Simulation summary

1. Sc4CoNi3Ga8 (Cm): HSE06 formation energy per atom -0.65 eV/atom
2. CsAgPSe3 (P21/c): r²SCAN+rVV10 electric field gradient Vzz at P -0.24 ×10²¹ V/m², (Vxx − Vyy)/Vzz at the P site 0.60
3. FeIn(BO₃)₂(011̄2) slab (R3̄), outermost layer half a layer of O, subsurface half a layer of B₂O₂, half a layer of O and FeIn: r²SCAN+U occupied surface-state level above the bulk VBM 0.15 eV, mean of the two principal surface stresses (tension positive) 1.2 N/m
4. Ti(IO3)4 (P-1), at 300 K: r²SCAN+rVV10 frequency ω at which the normalized cumulative κL of 100 nm grains reaches 50% 59 cm-1, frequency ω at which the normalized cumulative κL of 100 nm grains reaches 90% 333 cm-1